Computed values

* GeBiSbTe4 (space group I-4m2): PBE unit-cell volume (14 atoms) 464.4 Å³
* As$_{2}$Ge$_{3}$Te$_{6}$ (space group R$\bar{3}$m, rhombohedral): r²SCAN unit cell volume (hexagonal axes) 920.4 Å³, number of atoms in the cell 33
* Li$_{2}$MgSb (space group F$\bar{4}$3m, cubic): r²SCAN volume of the unit cell 329.0 Å³, number of formula units Z 4
* CuPt-ordered As$_{2}$GaIn (space group R3m, rhombohedral): PBEsol unit-cell volume (hexagonal axes, 12 atoms) 305.6 Å³
* Ca3MgSn12 (space group P4/mmm): r²SCAN conventional cell volume 421.4 Å³, number of formula units Z 1
* monoclinic ReTi₂TaS₈ (space group P2/m, no. 10): rev-vdW-DF2 cell volume V 226.5 Å³, number of formula units Z 1
* Ir$_{5}$Pt (space group P4/mmm, tetragonal): r²SCAN cell volume V 86.34 Å³, number of formula units Z 1
* cubic CeRb₆Cl₈ (space group Fm-3m, no. 225): r²SCAN+U unit cell volume 2358 Å³, number of atoms in the cell 60
* FeGaLa$_{2}$O$_{6}$ (space group P2$_{1}$/c, monoclinic): r²SCAN+U cell volume (20 atoms) 241.2 Å³
* Ge$_{2}$MgO$_{5}$Sn (space group P3m1, trigonal): rVV10 unit cell volume 135.7 Å³, number of atoms in the cell 9
* Cr2CoC (space group Pnma): r²SCAN cell volume 160.0 Å³, number of atoms in the cell 16
* ScAlAc2O6 (space group Fm-3m): PBE unit cell volume 510.0 Å³, number of atoms in the cell 40
* Br$_{2}$OS (space group P2$_{1}$/m, monoclinic): PBEsol+D3 (remark: doubtful: it relaxed to a cell whose proportions differ from the given one's by over 8%) volume of the unit cell 191.0 Å³, number of atoms in the cell 8
* Zn8S7Se (space group P3m1): Stillinger-Weber (force field) unit cell volume 322.9 Å³, number of atoms in the cell 16
* Ga$_{6}$O$_{14}$Sr$_{5}$ (space group P2$_{1}$/c, monoclinic): r²SCAN unit cell volume 727.0 Å³, number of atoms in the cell 50
* Li3AuO (space group Pm-3m): SevenNet-0 (machine-learned potential) cell volume (Z = 1) 66.32 Å³
* CaMgO$_{2}$ (space group Imma, orthorhombic): rigid-ion Morse (force field) volume of the conventional unit cell 376.5 Å³, number of atoms in the cell 32, volume per atom 11.77 Å³
* Y2Al3Si (space group R-3m): r²SCAN cell volume (hexagonal axes) 348.1 Å³, number of atoms in the cell 18
* Br$_{6}$GeSn$_{2}$ (space group P$\bar{3}$1m, trigonal): vdW-DF3-opt1 cell volume V 286.1 Å³, number of atoms in the cell 9
* O$_{9}$Pb$_{3}$SnTi$_{2}$ (space group Cm, monoclinic): r²SCAN volume of the conventional unit cell (Z = 2) 389.9 Å³
* PbO (space group P-43m): r²SCAN volume of the conventional unit cell (Z = 4) 174.7 Å³, volume per atom 21.84 Å³
* Zr5Nb3Pd2 (space group Amm2): PBEsol unit cell volume 380.9 Å³, number of formula units Z 2, volume per atom 19.05 Å³
* ilmenite-type O$_{3}$TiZn: r²SCAN unit cell volume (hexagonal axes, Z = 6) 309.0 Å³
* Na (space group P6$_{3}$/mmc, hexagonal): LDA unit-cell volume (2 atoms) 66.84 Å³
* BaZnSi (space group P63/mmc): r²SCAN volume of the unit cell (6 atoms) 161.3 Å³
* EuO$_{4}$SrTi (space group I4mm, tetragonal): r²SCAN unit cell volume 188.0 Å³, number of formula units Z 2, volume per atom 13.43 Å³
* Ag$_{2}$AuSn (space group Fm$\bar{3}$m, cubic): PBE unit-cell volume (16 atoms) 315.2 Å³
* B2 AsSc: r²SCAN unit cell volume 38.64 Å³, number of atoms in the cell 2
* O$_{6}$PVZn (space group Cm, monoclinic): PBEsol volume of the unit cell (Z = 2) 208.5 Å³
* Al$_{4}$BaPt$_{3}$ (space group P4/mmm, tetragonal): r²SCAN cell volume V (Z = 1) 158.5 Å³
* CsGaO2 (space group Ima2): r²SCAN cell volume V 286.7 Å³, number of atoms in the cell 16
* Pt$_{5}$Y (space group F$\bar{4}$3m, cubic): r²SCAN volume of the unit cell (Z = 4) 417.1 Å³